Calculated properties

PbCuF$_{4}$ (No. 12), (0 1 0) face, 11.5 Å thick film / LDA+U (remark: doubtful: it includes the strain energy of another functional's geometry) / surface energy per unit area: 0.54 J/m^2
In4P3As (R3m), (11-20) surface, 10.5 Å film / HSE12 (remark: doubtful: it includes the strain energy of another functional's geometry) / surface energy per unit area: 0.66 J/m^2